rhombohedral sodium bismuth disulfide (NaBiS2) in R-3m, on the lattice of CuBiS2 / GGA-PBEsol / frequency of the lowest Γ-point optical mode (negative values denote imaginary frequencies) -151.6 cm⁻¹ / mean high-frequency relative permittivity 7.746 / mean long-wavelength refractive index 2.783 / optical birefringence (extraordinary minus ordinary) -1.136
orthorhombic ZrHf3 in Cmmm / PET-OMat-S (machine-learned potential) / frequency of the lowest Γ-point optical mode (negative values denote imaginary frequencies) 51.92 cm⁻¹
rhombohedral Sn3S in R-3c / r2SCAN meta-GGA / frequency of the lowest Γ-point optical mode (negative values denote imaginary frequencies) -130.2 cm⁻¹
orthorhombic Al4Ni3Cu in Cmmm / GGA-PBEsol / frequency of the lowest Γ-point optical mode (negative values denote imaginary frequencies) 129.3 cm⁻¹ / electron-phonon mass enhancement parameter λ 0.263 / electron mean free path at room temperature 18.05 nm